Calculated properties

Q: What does r2SCAN meta-GGA give for CaNbVO₆ in P1, #1?
A: The lowest photon energy hν with α ≥ 10 μm⁻¹ is 3.077 eV, the index of refraction at 589 nm is 2.407, the extinction coefficient at 589 nm is 0.000 and the index of refraction at 193 nm is 2.016.

Task: estimate the r2SCAN meta-GGA result for Ca₂ZnRhO₅ in Cmc2₁, #36.
Answer: occupation n_3d per Zn atom 9.9, occupied Zn 3d band centre relative to EF -5.41 eV, occupation n_4d per Rh atom 7.1, occupied Rh 4d band centre relative to EF -3.33 eV, occupation n_2p per O atom 5.2 and occupied O 2p band centre relative to EF -3.21 eV